Computed values

Compound; Space group; Functional; Result
Na3AcBi2Se6; C2/m, monoclinic; hybrid DFT (HSE06); theoretical E_gap 2.65 eV
TlInSn2Br6; R3; r2SCAN+rVV10; "in-plane (ab) hole effective mass 1.7 m_e; hole effective mass along the c axis 8.9 m_e"
PrMn7O12; C2/m; r2SCAN+U; "minimum Mn–O interatomic distance 1.94 Å; minimum Pr–O interatomic distance 2.63 Å"
SrCuZn2Al; Imm2, orthorhombic; DFT (r2SCAN); enthalpy of formation -0.22 eV/atom